Computed values

- Y8GeTe4Se3 (space group R-3m, rhombohedral): r²SCAN+rVV10 formation energy -1.75 eV/atom
- LuSbSe3 (space group C2/c, monoclinic): r²SCAN+rVV10 formation energy -1.17 eV/atom
- MgSc2In (space group Fm-3m): PET-OMAD-S (machine-learned potential) formation energy -0.32 eV/atom
- In3AsSe6 (space group P-1, triclinic): r²SCAN+rVV10 formation energy -0.51 eV/atom
- Hf2CoNi (space group P2_1/m, monoclinic): DFT (r2SCAN) formation energy -0.42 eV/atom
- Ba5Sn2As6 (space group Pbam): r²SCAN+rVV10 formation energy -1.12 eV/atom
- CoP2 (space group P2_1/c, monoclinic): revTPSS formation energy -0.57 eV/atom
- SrCa2N2 (space group P-3m1): DFT (PBEsol) formation energy -0.75 eV/atom
- Ga2Al2As3Sb (space group Fmm2): DFT (r2SCAN) formation energy -0.45 eV/atom
- CoNiZn4 (space group Cmmm, orthorhombic): DFT (r2SCAN) formation energy -0.06 eV/atom
- CaScBi2 (space group R-3m, rhombohedral): hybrid DFT (HSE06) (remark: doubtful: it includes the strain energy of another functional's geometry) formation energy -0.79 eV/atom
- K2LaYTe4 (space group P2/m, monoclinic): r²SCAN+rVV10 formation energy -1.70 eV/atom
- ZrPd3Zn2 (space group P-3m1, trigonal): DFT (r2SCAN) formation energy -0.62 eV/atom
- Ga2Al4O9 (space group P-3c1, trigonal): DFT (r2SCAN) formation energy -2.89 eV/atom
- Rb2NaCeCl6 (space group Fm-3m, cubic): r²SCAN+U formation energy -2.39 eV/atom
- SrGeTeO6 (space group P312, trigonal): DFT (r2SCAN) formation energy -1.97 eV/atom
- Ni3In2Bi (space group P6/mmm, hexagonal), P6/mmm site ordering, fraction of unlike pairs = 33%: OFR2 (remark: doubtful: it includes the strain energy of another functional's geometry) formation energy -0.10 eV/atom
- NbFe2Pt3 (space group P4/mmm, tetragonal): DFT (r2SCAN) formation energy -0.46 eV/atom
- Co3Al2Si3O12 (space group Ia-3d): revTPSS formation energy -2.25 eV/atom
- MnGa2PO8 (space group Cmmm, orthorhombic): TM (remark: doubtful: it includes the strain energy of another functional's geometry) formation energy -1.78 eV/atom
- VSTe (space group R-3m, rhombohedral): rev-vdW-DF2 (remark: doubtful: it includes the strain energy of another functional's geometry) formation energy -0.66 eV/atom
- Mn5SnO8 (space group C2): r²SCAN+U formation energy -1.95 eV/atom
- C10H12Br4CuN2 (space group C2/c, monoclinic): r²SCAN+rVV10 formation energy -0.16 eV/atom
- TiCrRhZn (space group F-43m): DFT (r2SCAN) formation energy -0.46 eV/atom